{"compound": "PdCuS₂", "space_group": "Pmna", "system": "with the lattice vectors of PtCuS₂", "method": "r2SCAN", "average nearest-neighbour interatomic distance [angstrom]": 2.296, "mean Pd-site bond distance (CN = 4) [angstrom]": 2.327}
{"compound": "Zr₂TiO₆(1 0 0) slab", "space_group": "P4₂/mnm", "system": "9.5-Å-thick slab", "method": "HSE06", "average nearest-neighbour interatomic distance [angstrom]": 1.928, "slab thickness d between the centres of the outermost atoms [angstrom]": 9.282, "shortest nearest-neighbor distance [angstrom]": 1.810}
{"compound": "Ni2AuSn", "space_group": "F-43m", "system": "on the lattice of Ni2CuSn", "method": "r2SCAN", "average nearest-neighbour interatomic distance [angstrom]": 2.569, "mean Au-site bond distance (CN = 8) [angstrom]": 2.569}
{"compound": "C₆N₆Te₃", "space_group": "P2₁/m", "system": "with the lattice vectors of C₆N₆Se₃", "method": "rVV10", "average nearest-neighbour interatomic distance [angstrom]": 1.442, "mean Te-site bond distance (CN = 2) [angstrom]": 2.113}